Calculated properties

orthorhombic BaNb2O4 (#57), O-site vacancy, Wyckoff position 4d (0.48, 0.65, 0.25)
functional: r²SCAN with HSE06 band edges
unpaired electrons (charge 0): 0.00
unpaired electrons (charge -1): 1

monoclinic Ti3NbAl8 (#8)
functional: DFT-HSE06
remark: doubtful: it includes the strain energy of another functional's geometry
energy of formation: -0.48 eV/atom

trigonal MgYAlPb2 (#156)
functional: DFT (LDA)
lowest optical phonon at the zone centre (negative if imaginary): 61.01 cm⁻¹

rhombohedral Li2MgHg4Cd (#166)
functional: DFT-r2SCAN
reflectance (450 nm): 85 %
reflectance (550 nm): 81 %
reflectance (633 nm): 80 %
reflectance (650 nm): 82 %

tetragonal RuAl2 (#139), at T = 300 K
functional: DFT-r2SCAN
frequency below which heat is carried (50%): 132 cm-1
frequency below which heat is carried (90%): 295 cm-1

CaBiCuS3 (P21/m)
functional: r²SCAN shifted to the HSE06 gap + SOC
refractive index at long wavelengths: 2.93
electronic permittivity: 8.56
refractive index at 589 nm: 3.42
birefringence at long wavelengths: 0.165
birefringence at 589 nm: 0.350
onset of direct absorption at 1 per μm: 1.59 eV

BaGdCuSe3 (Cmcm), at 600 K
functional: r²SCAN+rVV10
frequency below which heat is carried (50%): 40 cm-1
frequency below which heat is carried (90%): 107 cm-1

monoclinic CsSbSe2 (#14), structure relaxed with r2SCAN+rVV10
functional: HSE06 with spin-orbit coupling
calculated band gap: 1.89 eV